crystal & space group & functional & remark & B/G & longitudinal sound velocity [km s⁻¹] & transverse wave speed c_T [km s⁻¹] & mean acoustic wave velocity [km s⁻¹] & θ_Debye [K] & minimum lattice thermal conductivity [W m⁻¹ K⁻¹] \\
\hline
Li2CuSn & F-43m & r²SCAN & metallic, and in good metals electrons carry most of the heat & 1.59 & 4.48 & 2.62 & 2.91 & 349 & 0.88 \\
tetragonal ordered LaIr₂As₀.₅P₁.₅ & P4̄m2 & r²SCAN & metallic, and in good metals electrons carry most of the heat & 2.27 & 4.99 & 2.63 & 2.94 & 338 & 0.85 \\
orthorhombic Ga₃ScZn₂ & Cmmm & r²SCAN & metallic, and in good metals electrons carry most of the heat & 1.66 & 4.85 & 2.80 & 3.11 & 366 & 0.91 \\
Ba3Mg2Ag2Au4 & P-3m1 & r²SCAN & metallic, and in good metals electrons carry most of the heat & 2.74 & 2.89 & 1.43 & 1.61 & 156 & 0.34 \\
rhombohedral F₆NiRe & R3̄ & r2SCAN+U & - & 1.27 & 3.55 & 2.20 & 2.42 & 311 & 0.82 \\
rhombohedral Al₇Au₃Lu & R3̄c & r²SCAN & metallic, and in good metals electrons carry most of the heat & 1.73 & 5.00 & 2.86 & 3.17 & 363 & 0.88 \\
monoclinic O₆SrW₂ & C2/m & r2SCAN+U & - & 2.47 & 4.61 & 2.37 & 2.65 & 324 & 0.88 \\
monoclinic Al₂Cl₆OSn & P2₁/c & r2SCAN+rVV10 & - & 2.08 & 2.83 & 1.53 & 1.71 & 172 & 0.37 \\
orthorhombic Ga₃Mg₄Ni & Pmm2 & r²SCAN & metallic, and in good metals electrons carry most of the heat & 1.84 & 4.96 & 2.78 & 3.10 & 354 & 0.86 \\
tetragonal AsLa₄S₃ & I4/mmm & r2SCAN+rVV10 & metallic, and in good metals electrons carry most of the heat & 1.84 & 5.00 & 2.81 & 3.12 & 313 & 0.67 \\
tetragonal AlPd₆Sb & P4/mmm & r²SCAN & metallic, and in good metals electrons carry most of the heat & 2.74 & 4.92 & 2.44 & 2.73 & 328 & 0.88 \\
Mn3PdO8 & R-3m & r2SCAN+U+rVV10 & - & 1.55 & 5.36 & 3.15 & 3.49 & 472 & 1.3 \\
rhombohedral AuPSi & R3m & r²SCAN & - & 2.04 & 4.55 & 2.48 & 2.76 & 302 & 0.71 \\
tetragonal Nb₂Ta₅ & I4/mmm & r²SCAN & metallic, and in good metals electrons carry most of the heat & 3.89 & 4.27 & 1.87 & 2.11 & 240 & 0.65 \\
Y2Pt3AgGe4 & P-4m2 & r²SCAN & metallic, and in good metals electrons carry most of the heat & 4.09 & 4.14 & 1.78 & 2.01 & 225 & 0.61 \\
Y3RhSn3 & C2/m & r²SCAN & metallic, and in good metals electrons carry most of the heat & 2.10 & 4.42 & 2.39 & 2.66 & 271 & 0.60 \\